vdW-DF3-opt1 run on cinnabar (mercuric sulfide) finished: unit cell volume (6 atoms) = 141.9 Å³
r2SCAN+rVV10 run on Bi2HgO4 (bismuth mercury oxide) [C2/m, #12] finished: unit cell volume (Z = 4) = 458.9 Å³
r2SCAN+rVV10 run on NaYS2 (sodium yttrium sulfide) [R-3m, #166] finished: unit cell volume (hexagonal axes, Z = 3) = 267.8 Å³
DFT (r2SCAN) run on LiBa2ScO4 [P4/mmm] finished: unit cell volume = 136.0 Å³, number of formula units Z = 1
hybrid DFT (HSE06) run on CsNa7S20 [P21/c] finished: unit cell volume = 1445 Å³, number of formula units Z = 2, volume per atom = 25.80 Å³
DFT (r2SCAN) run on V-Rh compound V3Rh2 [I4/mmm, #139] finished: unit cell volume (10 atoms) = 135.0 Å³
PET-OMat-S (machine-learned potential) run on As3Br2Ca6Cl [P31m, #157] finished: unit cell volume = 380.1 Å³, number of atoms in the cell = 12
DFT (r2SCAN) run on Ca16O32OsSi7 [Cm, #8] finished: unit cell volume = 1553 Å³, number of formula units Z = 2
PET-OMat-S (machine-learned potential) run on Ti-V-Mn compound Ti2V3Mn [R-3m, #166] finished: unit cell volume (hexagonal axes, Z = 3) = 258.0 Å³
DFT (r2SCAN) run on W-Mo-Tc-Al compound WMo2Tc3Al [P4/mmm, #123] finished: unit cell volume (14 atoms) = 208.2 Å³
r2SCAN+rVV10 run on ZrNCl [P213] finished: unit cell volume = 191.9 Å³, number of atoms in the cell = 12
MACE-MPA-0 (machine-learned potential) run on CaAg4As2 [R-3m] finished: unit cell volume (hexagonal axes, 21 atoms) = 425.4 Å³, volume per atom = 20.26 Å³
DFT (r2SCAN) run on Ba3Nb2HfO9 (barium niobium hafnium oxide) [P-3m1, #164] finished: unit cell volume (15 atoms) = 209.9 Å³
r2SCAN+rVV10 run on Li2ZnSe2 (lithium zinc selenide) [P42/nmc, #137] finished: unit cell volume = 196.3 Å³, number of atoms in the cell = 10
DFT (r2SCAN) run on Y-Ir-Pt-Al compound Y2IrPt3Al4 [P-4m2, #115] finished: unit cell volume = 180.9 Å³, number of atoms in the cell = 10, volume per atom = 18.09 Å³
DFT (r2SCAN) run on As3Ga3In2N3Sb [P31m, #157] finished: unit cell volume = 231.9 Å³, number of formula units Z = 1